Calculated properties

1. SrAlO3 in Pm-3m: MACE-MPA-0 (machine-learned potential) volume 11.5 Å³ per atom
2. C18H14ClNO3 in P2_1, No. 4: r²SCAN + SOC VB spin splitting 0.00 meV, spin splitting of the conduction band 0.00 meV
3. ZrSe in P4/nmm, No. 129: DFT (r2SCAN) calculated electronic band gap 0.00 eV
4. Zr2Pt2In in P42/mnm: DFT (r2SCAN) D(E_F) 0.53 per eV per atom
5. InS(100) on Si(110): r²SCAN+rVV10 ideal work of separation (W_sep) 1.21 J m-2, shortest film–substrate distance 2.17 Å, interface dipole Δ 0.463 eV
6. P41212 MgAs4(100) on R3m BaTiO3(11-20): r²SCAN+rVV10 with HSE06 band edges hole barrier from MgAs4 into BaTiO3 2.35 eV, electron barrier from BaTiO3 into MgAs4 0.0835 eV
7. AgCu2Ba8 in C2/m, No. 12: DFT (r2SCAN) principal component of the electric field gradient at the copper site -2.25 ×10²¹ V/m², η_Q(Cu) 0.67, magnitude of the Cu quadrupole coupling constant 12.0 MHz, maximum copper nuclear quadrupole resonance (NQR) frequency 6.41 MHz, principal component of the electric field gradient at the silver site -5.99 ×10²¹ V/m², η_Q(Ag) 0.80
8. MnMgLa2O6 in R-3, No. 148: r²SCAN+U calculated E_g^dir 3.06 eV, calculated E_g^SOC 2.93 eV
9. Hf3TaCN3 in Pm-3m: AM05 calculated electronic band gap 0.00 eV
10. ZrNi2ZnO5 in Pmma, No. 51: r²SCAN+U mass density 5.90 g/cm³, energy relative to competing phases 73 meV/atom
11. RbBe2P3O10 in C2/c, electrons: HSE06 + SOC Seebeck coefficient at 900 K and a carrier concentration of 1e+18 cm⁻³ -557 μV/K, Seebeck coefficient at 900 K and a carrier concentration of 1e+19 cm⁻³ -360 μV/K, Seebeck coefficient at 900 K and a carrier concentration of 1e+20 cm⁻³ -174 μV/K
12. W(110) on La-ended La2SiO5(010) (X1 oxyorthosilicate structure): r²SCAN+rVV10 with HSE06 band edges n-type Schottky barrier height 1.93 eV
13. K6Se2O9 in P4_12_12, No. 92: hybrid DFT (HSE06) calculated electronic band gap 3.75 eV
14. Li2HfPd2 in I4/mmm: DFT (r2SCAN) volume-normalised absorption cross-section of a small spherical particle in water over 400–700 nm 27 μm²/μm³, volume-normalised absorption cross-section of a small spherical particle in water over 700–1350 nm 6.6 μm²/μm³
15. CuF in I4_1/amd, No. 141: r²SCAN shifted to the HSE06 gap n_o(589 nm) 2.22, refractive index at 589 nm for light polarized along c 2.21
16. o-HfO2 in Pca2_1, No. 29, Ta_{Hf}-Sc_{Hf} pair: hybrid DFT (HSE06) (remark: some electrons of Sc_Hf–Ta_Hf(-8) may be the host's own; Sc_Hf–Ta_Hf(-8) may not be converged) metastable (7−/8−) transition level above the valence band 5.89 eV, metastable (7−/8−) transition level below the conduction band 0.20 eV